DFT results

According to r²SCAN, Pd4Pt2Bi [C2/m] has an elastic constant (C11) of 261 GPa, an elastic constant (C12) of 160 GPa, an elastic constant (C13) of 141 GPa, an elastic constant (C22) of 206 GPa, an elastic constant (C23) of 166 GPa and an elastic constant (C33) of 197 GPa. According to GGA-PBEsol, AgGe2As3 [Imm2] has a formation energy of 0.06 eV/atom.